Computed values

compound & symmetry & functional & result \\
\hline
trigonal Cu$_{2}$YTbO$_{4}$ & P$\bar{3}$m1 & r2SCAN & unit cell volume (Z = 1) 123.4 Å³ \\
tetragonal Cu$_{2}$ScGdO$_{2}$Te$_{2}$ & P4mm & HSE06 & volume of the unit cell (8 atoms) 144.2 Å³ \\
LiGaGeO4 & P4122 & r2SCAN+rVV10 & cell volume (28 atoms) 264.6 Å³ \\
Ca$_2$AcNbO$_6$ & Pc & r2SCAN & unit cell volume (20 atoms) 280.0 Å³ \\
PbSnSSe & R3m & PET-MAD-S 1.6 (machine-learned potential) & unit-cell volume (hexagonal axes, 12 atoms) 325.3 Å³; volume per atom 27.11 Å³ \\
Li3MgO & Pm-3m & PBEsol & conventional cell volume (Z = 1) 67.93 Å³; volume per atom 13.59 Å³ \\
orthorhombic Hg$_{2}$Mg$_{2}$STe$_{3}$ & Pmm2 & PET-MAD-S 1.6 (machine-learned potential) & cell volume 254.3 Å³; number of formula units Z 1; volume per atom 31.79 Å³ \\
monoclinic Be$_{2}$LiKP$_{2}$ & C2/m & HSE06 & cell volume 204.5 Å³; number of formula units Z 2 \\
cubic Sc$_{3}$BTl & Pm$\bar{3}$m & LDA & unit cell volume (5 atoms) 96.05 Å³ \\
Na6SbBi & P-6m2 & PET-MAD-S 1.6 (machine-learned potential) & volume of the conventional unit cell 239.0 Å³; number of formula units Z 1; volume per atom 29.87 Å³ \\
Pt2AgZn2 & P4/mbm & r2SCAN & unit cell volume (Z = 2) 155.0 Å³ \\
CsCl-type InRh & - & PBEsol & cell volume 32.43 Å³; number of atoms in the cell 2; volume per atom 16.22 Å³ \\